{"formula": "TiO2-II", "case": "conduction electrons", "xc": "HSE06 with spin–orbit coupling", "peak thermoelectric power factor per relaxation time at room temperature [×10¹⁰ W/(m K² s)]": 33, "peak thermoelectric power factor per relaxation time at 600 K [×10¹⁰ W/(m K² s)]": 51, "peak thermoelectric power factor per relaxation time at 900 K [×10¹⁰ W/(m K² s)]": 56}
{"formula": "Ge2Sb2Se5", "sg": "P-3m1", "case": "conduction electrons", "xc": "HSE06 with spin–orbit coupling", "peak thermoelectric power factor per relaxation time at room temperature [×10¹⁰ W/(m K² s)]": 9.7, "peak thermoelectric power factor per relaxation time at 600 K [×10¹⁰ W/(m K² s)]": 22, "peak thermoelectric power factor per relaxation time at 900 K [×10¹⁰ W/(m K² s)]": 28}
{"formula": "delafossite AgScO2", "sg": "R-3m", "case": "holes", "xc": "HSE06 with spin–orbit coupling", "peak thermoelectric power factor per relaxation time at room temperature [×10¹⁰ W/(m K² s)]": 40, "peak thermoelectric power factor per relaxation time at 600 K [×10¹⁰ W/(m K² s)]": 81, "peak thermoelectric power factor per relaxation time at 900 K [×10¹⁰ W/(m K² s)]": 100}
{"formula": "Sn5O6 (tin oxide)", "sg": "P21/c", "case": "conduction electrons", "xc": "HSE06 with spin–orbit coupling", "peak thermoelectric power factor per relaxation time at room temperature [×10¹⁰ W/(m K² s)]": 8.0, "peak thermoelectric power factor per relaxation time at 600 K [×10¹⁰ W/(m K² s)]": 21, "peak thermoelectric power factor per relaxation time at 900 K [×10¹⁰ W/(m K² s)]": 35}
{"formula": "NaZnP (sodium zinc phosphide)", "sg": "P4/nmm", "case": "holes", "xc": "r2SCAN with spin–orbit coupling", "remark": "The undoped crystal's own electrons and holes change the coefficient by 10 μV/K or more up to 10¹⁸ per cm³ at 900 K, and the second set's often at heavier doping and lower temperature too. Those values hang on the gap, and on giving electrons and holes the same relaxation time. r2SCAN usually makes a gap too narrow. HSE06 gives these bands a gap of 1.75 eV", "peak thermoelectric power factor per relaxation time at room temperature [×10¹⁰ W/(m K² s)]": 26, "peak thermoelectric power factor per relaxation time at 600 K [×10¹⁰ W/(m K² s)]": 66, "peak thermoelectric power factor per relaxation time at 900 K [×10¹⁰ W/(m K² s)]": 96}
{"formula": "zincblende ZnO", "case": "conduction electrons", "xc": "HSE06 with spin–orbit coupling", "peak thermoelectric power factor per relaxation time at room temperature [×10¹⁰ W/(m K² s)]": 2.0, "peak thermoelectric power factor per relaxation time at 600 K [×10¹⁰ W/(m K² s)]": 5.6, "peak thermoelectric power factor per relaxation time at 900 K [×10¹⁰ W/(m K² s)]": 10}
{"formula": "SrSc2S4", "sg": "Pnma", "case": "holes", "xc": "r2SCAN with spin–orbit coupling", "highest power factor normalised by the relaxation time at room temperature with a Seebeck coefficient of magnitude no less than 100 microvolts per K [×10¹⁰ W/(m K² s)]": 5.0}
{"formula": "Ir6Sn5B2 (iridium tin boride)", "sg": "P-62m", "case": "conduction electrons", "xc": "HSE06 with spin–orbit coupling", "peak thermoelectric power factor per relaxation time at room temperature [×10¹⁰ W/(m K² s)]": 0.11, "peak thermoelectric power factor per relaxation time at 600 K [×10¹⁰ W/(m K² s)]": 0.097, "peak thermoelectric power factor per relaxation time at 900 K [×10¹⁰ W/(m K² s)]": 0.0034}
{"formula": "Ba4Au2AsP", "sg": "P2/m", "case": "holes", "xc": "HSE06 with spin–orbit coupling", "peak thermoelectric power factor per relaxation time at room temperature [×10¹⁰ W/(m K² s)]": 9.6, "peak thermoelectric power factor per relaxation time at 600 K [×10¹⁰ W/(m K² s)]": 15, "peak thermoelectric power factor per relaxation time at 900 K [×10¹⁰ W/(m K² s)]": 19}
{"formula": "Ag2S3", "sg": "Fdd2", "case": "holes", "xc": "HSE06 with spin–orbit coupling", "peak thermoelectric power factor per relaxation time at room temperature [×10¹⁰ W/(m K² s)]": 3.4, "peak thermoelectric power factor per relaxation time at 600 K [×10¹⁰ W/(m K² s)]": 9.5, "peak thermoelectric power factor per relaxation time at 900 K [×10¹⁰ W/(m K² s)]": 16}
{"formula": "skutterudite IrSb3", "case": "holes", "xc": "HSE06 with spin–orbit coupling", "peak thermoelectric power factor per relaxation time at room temperature [×10¹⁰ W/(m K² s)]": 1.1, "peak thermoelectric power factor per relaxation time at 600 K [×10¹⁰ W/(m K² s)]": 3.2, "peak thermoelectric power factor per relaxation time at 900 K [×10¹⁰ W/(m K² s)]": 7.2}
{"formula": "SbO(AsO4)", "sg": "C2/c", "case": "conduction electrons", "xc": "r2SCAN with spin–orbit coupling", "peak thermoelectric power factor per relaxation time at room temperature [×10¹⁰ W/(m K² s)]": 2.7, "peak thermoelectric power factor per relaxation time at 600 K [×10¹⁰ W/(m K² s)]": 7.5, "peak thermoelectric power factor per relaxation time at 900 K [×10¹⁰ W/(m K² s)]": 13}